{"formula": "rhombohedral Ir₂MnHf₄", "sg": "R3̄m", "xc": "r²SCAN", "remark": "metallic, and in good metals electrons carry most of the heat", "bulk-to-shear modulus ratio": 2.46, "longitudinal sound velocity [km s⁻¹]": 4.31, "shear-wave speed cs [km s⁻¹]": 2.22, "mean sound speed [km s⁻¹]": 2.48, "Debye temperature θD [K]": 278, "κ_min [W/(m K)]": 0.69}
{"formula": "hexagonal Au₂RhCa₆", "sg": "P6̄2m", "xc": "r²SCAN", "remark": "metallic, and in good metals electrons carry most of the heat", "bulk-to-shear modulus ratio": 2.27, "longitudinal sound velocity [km s⁻¹]": 3.66, "shear-wave speed cs [km s⁻¹]": 1.93, "mean sound speed [km s⁻¹]": 2.16, "Debye temperature θD [K]": 214, "κ_min [W/(m K)]": 0.46}
{"formula": "rhombohedral Ta₄BaO₁₁", "sg": "R32", "xc": "r²SCAN", "bulk-to-shear modulus ratio": 4.72, "longitudinal sound velocity [km s⁻¹]": 5.45, "shear-wave speed cs [km s⁻¹]": 2.21, "mean sound speed [km s⁻¹]": 2.51, "Debye temperature θD [K]": 316, "κ_min [W/(m K)]": 0.98}
{"formula": "Rh2GaAl8", "sg": "C2/m", "xc": "r²SCAN", "remark": "metallic, and in good metals electrons carry most of the heat", "bulk-to-shear modulus ratio": 1.94, "longitudinal sound velocity [km s⁻¹]": 6.57, "shear-wave speed cs [km s⁻¹]": 3.63, "mean sound speed [km s⁻¹]": 4.05, "Debye temperature θD [K]": 484, "κ_min [W/(m K)]": 1.2}
{"formula": "orthorhombic Mo₃W₄V", "sg": "Immm", "xc": "r²SCAN", "remark": "metallic, and in good metals electrons carry most of the heat", "bulk-to-shear modulus ratio": 2.12, "longitudinal sound velocity [km s⁻¹]": 5.70, "shear-wave speed cs [km s⁻¹]": 3.07, "mean sound speed [km s⁻¹]": 3.43, "Debye temperature θD [K]": 409, "κ_min [W/(m K)]": 1.1}
{"formula": "cubic Be₁₃Pa", "sg": "Fm3̄c", "xc": "r²SCAN", "remark": "metallic, and in good metals electrons carry most of the heat", "bulk-to-shear modulus ratio": 0.93, "longitudinal sound velocity [km s⁻¹]": 8.40, "shear-wave speed cs [km s⁻¹]": 5.58, "mean sound speed [km s⁻¹]": 6.10, "Debye temperature θD [K]": 858, "κ_min [W/(m K)]": 2.4}
{"formula": "tetragonal Mg₃Y₄", "sg": "I4/mmm", "xc": "r²SCAN", "remark": "metallic, and in good metals electrons carry most of the heat", "bulk-to-shear modulus ratio": 1.84, "longitudinal sound velocity [km s⁻¹]": 4.53, "shear-wave speed cs [km s⁻¹]": 2.54, "mean sound speed [km s⁻¹]": 2.83, "Debye temperature θD [K]": 274, "κ_min [W/(m K)]": 0.57}
{"formula": "monoclinic AlPt₃Ti", "sg": "C2/c", "xc": "r²SCAN", "remark": "metallic, and in good metals electrons carry most of the heat", "bulk-to-shear modulus ratio": 3.14, "longitudinal sound velocity [km s⁻¹]": 4.62, "shear-wave speed cs [km s⁻¹]": 2.19, "mean sound speed [km s⁻¹]": 2.46, "Debye temperature θD [K]": 297, "κ_min [W/(m K)]": 0.82}
{"formula": "hexagonal In₂MnZr₆", "sg": "P6̄2m", "xc": "r²SCAN", "remark": "metallic, and in good metals electrons carry most of the heat", "bulk-to-shear modulus ratio": 2.09, "longitudinal sound velocity [km s⁻¹]": 4.57, "shear-wave speed cs [km s⁻¹]": 2.47, "mean sound speed [km s⁻¹]": 2.75, "Debye temperature θD [K]": 292, "κ_min [W/(m K)]": 0.67}
{"formula": "triclinic C₂₀H₁₄F₄I₂N₂O₄", "sg": "P1̄", "xc": "r²SCAN+rVV10", "bulk-to-shear modulus ratio": 2.47, "longitudinal sound velocity [km s⁻¹]": 2.90, "shear-wave speed cs [km s⁻¹]": 1.49, "mean sound speed [km s⁻¹]": 1.67, "Debye temperature θD [K]": 221, "κ_min [W/(m K)]": 0.65}
{"formula": "rhombohedral Zn₁₅Ag₂La₂", "sg": "R3̄m", "xc": "r²SCAN", "remark": "metallic, and in good metals electrons carry most of the heat", "bulk-to-shear modulus ratio": 1.98, "longitudinal sound velocity [km s⁻¹]": 4.35, "shear-wave speed cs [km s⁻¹]": 2.39, "mean sound speed [km s⁻¹]": 2.67, "Debye temperature θD [K]": 311, "κ_min [W/(m K)]": 0.78}
{"formula": "orthorhombic W₂Na₂O₇", "sg": "Cmc2₁", "xc": "r²SCAN", "bulk-to-shear modulus ratio": 1.82, "longitudinal sound velocity [km s⁻¹]": 4.91, "shear-wave speed cs [km s⁻¹]": 2.76, "mean sound speed [km s⁻¹]": 3.07, "Debye temperature θD [K]": 394, "κ_min [W/(m K)]": 1.1}
{"formula": "monoclinic C₆H₈MnO₄", "sg": "C2/c", "xc": "r²SCAN+rVV10", "bulk-to-shear modulus ratio": 2.63, "longitudinal sound velocity [km s⁻¹]": 4.88, "shear-wave speed cs [km s⁻¹]": 2.45, "mean sound speed [km s⁻¹]": 2.75, "Debye temperature θD [K]": 388, "κ_min [W/(m K)]": 1.2}
{"formula": "LaNi2Au", "sg": "Pmma", "xc": "r²SCAN", "remark": "metallic, and in good metals electrons carry most of the heat", "bulk-to-shear modulus ratio": 3.80, "longitudinal sound velocity [km s⁻¹]": 3.63, "shear-wave speed cs [km s⁻¹]": 1.60, "mean sound speed [km s⁻¹]": 1.81, "Debye temperature θD [K]": 206, "κ_min [W/(m K)]": 0.56}
{"formula": "Ca2Au3Al5", "sg": "Cmc21", "xc": "r²SCAN", "remark": "metallic, and in good metals electrons carry most of the heat", "bulk-to-shear modulus ratio": 2.18, "longitudinal sound velocity [km s⁻¹]": 4.48, "shear-wave speed cs [km s⁻¹]": 2.39, "mean sound speed [km s⁻¹]": 2.67, "Debye temperature θD [K]": 296, "κ_min [W/(m K)]": 0.72}
{"formula": "rhombohedral AgPd₂RhSc₄", "sg": "R3̄m", "xc": "r²SCAN", "remark": "metallic, and in good metals electrons carry most of the heat", "bulk-to-shear modulus ratio": 2.73, "longitudinal sound velocity [km s⁻¹]": 4.99, "shear-wave speed cs [km s⁻¹]": 2.48, "mean sound speed [km s⁻¹]": 2.78, "Debye temperature θD [K]": 315, "κ_min [W/(m K)]": 0.80}
{"formula": "CaTa4O8", "sg": "Cm", "xc": "r²SCAN", "remark": "metallic, and in good metals electrons carry most of the heat", "bulk-to-shear modulus ratio": 1.70, "longitudinal sound velocity [km s⁻¹]": 6.12, "shear-wave speed cs [km s⁻¹]": 3.52, "mean sound speed [km s⁻¹]": 3.90, "Debye temperature θD [K]": 505, "κ_min [W/(m K)]": 1.4}
{"formula": "Mg3Ag2Al", "sg": "P4/mmm", "xc": "r²SCAN", "remark": "metallic, and in good metals electrons carry most of the heat", "bulk-to-shear modulus ratio": 2.76, "longitudinal sound velocity [km s⁻¹]": 4.50, "shear-wave speed cs [km s⁻¹]": 2.22, "mean sound speed [km s⁻¹]": 2.50, "Debye temperature θD [K]": 282, "κ_min [W/(m K)]": 0.72}
{"formula": "Rh5CuGa6", "sg": "Immm", "xc": "r²SCAN", "remark": "metallic, and in good metals electrons carry most of the heat", "bulk-to-shear modulus ratio": 4.64, "longitudinal sound velocity [km s⁻¹]": 4.91, "shear-wave speed cs [km s⁻¹]": 2.01, "mean sound speed [km s⁻¹]": 2.27, "Debye temperature θD [K]": 284, "κ_min [W/(m K)]": 0.88}
{"formula": "orthorhombic Al₃Zn₃Ti₂", "sg": "Pmmm", "xc": "r²SCAN", "remark": "metallic, and in good metals electrons carry most of the heat", "bulk-to-shear modulus ratio": 1.34, "longitudinal sound velocity [km s⁻¹]": 6.67, "shear-wave speed cs [km s⁻¹]": 4.08, "mean sound speed [km s⁻¹]": 4.50, "Debye temperature θD [K]": 545, "κ_min [W/(m K)]": 1.4}
{"formula": "tetragonal CaSrGe₂N₄", "sg": "I4̄", "xc": "r²SCAN", "bulk-to-shear modulus ratio": 2.00, "longitudinal sound velocity [km s⁻¹]": 6.43, "shear-wave speed cs [km s⁻¹]": 3.53, "mean sound speed [km s⁻¹]": 3.93, "Debye temperature θD [K]": 489, "κ_min [W/(m K)]": 1.3}
{"formula": "monoclinic GaZnSr₂", "sg": "P2₁/m", "xc": "r²SCAN", "remark": "metallic, and in good metals electrons carry most of the heat", "bulk-to-shear modulus ratio": 3.19, "longitudinal sound velocity [km s⁻¹]": 3.18, "shear-wave speed cs [km s⁻¹]": 1.49, "mean sound speed [km s⁻¹]": 1.68, "Debye temperature θD [K]": 159, "κ_min [W/(m K)]": 0.35}
{"formula": "rhombohedral FeMnW", "sg": "R3̄m", "xc": "r²SCAN", "remark": "metallic, and in good metals electrons carry most of the heat", "bulk-to-shear modulus ratio": 1.62, "longitudinal sound velocity [km s⁻¹]": 5.36, "shear-wave speed cs [km s⁻¹]": 3.12, "mean sound speed [km s⁻¹]": 3.46, "Debye temperature θD [K]": 441, "κ_min [W/(m K)]": 1.2}
{"formula": "monoclinic Al₂Au₄Sr₃", "sg": "C2/m", "xc": "r²SCAN", "remark": "metallic, and in good metals electrons carry most of the heat", "bulk-to-shear modulus ratio": 2.84, "longitudinal sound velocity [km s⁻¹]": 3.05, "shear-wave speed cs [km s⁻¹]": 1.49, "mean sound speed [km s⁻¹]": 1.68, "Debye temperature θD [K]": 171, "κ_min [W/(m K)]": 0.39}